r2SCAN predicts that a (120) slab of Cd₄Se₃S (Pmn2₁) has a surface formation energy of 0.3 J/m^2.